Calculated properties

[PBEsol, harmonic] RuOsB2 in P-6m2, element: Ru: lowest optical phonon at Γ (negative if imaginary) by PBEsol = 171 cm⁻¹, highest phonon at Γ without the LO shift by PBEsol = 752 cm⁻¹, lowest phonon among the waves that double the cell (negative if imaginary) by PBEsol = 96 cm⁻¹, most imaginary phonon (negative, or 0 if there is none) by PBEsol = 0 cm⁻¹, top of the phonon spectrum by PBEsol = 752 cm⁻¹, mean phonon frequency by PBEsol = 393 cm⁻¹
[PBEsol, harmonic] La2Os2I in P63/mmc, No. 194, element: Os: lowest optical phonon at Γ (negative if imaginary) by PBEsol = 23 cm⁻¹, highest phonon at Γ without the LO shift by PBEsol = 140 cm⁻¹, lowest phonon among the waves that double the cell (negative if imaginary) by PBEsol = 15 cm⁻¹, most imaginary phonon (negative, or 0 if there is none) by PBEsol = 0 cm⁻¹, top of the phonon spectrum by PBEsol = 164 cm⁻¹, mean phonon frequency by PBEsol = 82 cm⁻¹
[PBEsol, harmonic] BaIrSi in P213, No. 198: lowest optical phonon at Γ (negative if imaginary) by PBEsol = 56 cm⁻¹, highest phonon at Γ without the LO shift by PBEsol = 370 cm⁻¹, lowest phonon among the waves that double the cell (negative if imaginary) by PBEsol = 39 cm⁻¹, most imaginary phonon (negative, or 0 if there is none) by PBEsol = 0 cm⁻¹, top of the phonon spectrum by PBEsol = 373 cm⁻¹, mean phonon frequency by PBEsol = 154 cm⁻¹
[PBEsol, harmonic] Cs3AgTe2 in Cmcm, No. 63, element: Cs: lowest optical phonon at Γ (negative if imaginary) by PBEsol = 19 cm⁻¹, highest phonon at Γ without the LO shift by PBEsol = 134 cm⁻¹, lowest phonon among the waves that double the cell (negative if imaginary) by PBEsol = -15 cm⁻¹, most imaginary phonon (negative, or 0 if there is none) by PBEsol = -15 cm⁻¹, top of the phonon spectrum by PBEsol = 144 cm⁻¹